LiPbI3 [P2_1/m] was studied in r²SCAN, where its conventional cell volume equals 406.8 Å³ and its number of atoms in the cell equals 10.

CoNi4Si10 [R-3m] was studied in r2SCAN+rVV10, where its conventional cell volume (hexagonal axes) equals 573.5 Å³ and its number of formula units Z equals 3.

Within r²SCAN, Fe2HfAl [Fm-3m] is found to have a conventional cell volume of 230.1 Å³ and a number of formula units Z of 4.

Within r²SCAN, CaHfPd2 [P4/mmm] is found to have a conventional cell volume (4 atoms) of 80.96 Å³.

Within r²SCAN, MgIrB [P6222] is found to have a conventional cell volume (Z = 6) of 227.2 Å³ and a volume per atom of 12.62 Å³.

Cs4V2O7 [C2/m] was studied in r²SCAN, where its conventional cell volume equals 567.3 Å³ and its number of formula units Z equals 2.

Within MACE-MPA-0 (machine-learned potential), Sr2Mo2CP2 [C2/m] is found to have a conventional cell volume (14 atoms) of 279.5 Å³.

CrBr2 [Cmc2_1] was studied in r2SCAN+D3(BJ) (remark: not the ground state), where its conventional cell volume (Z = 4) equals 320.1 Å³ and its volume per atom equals 26.67 Å³.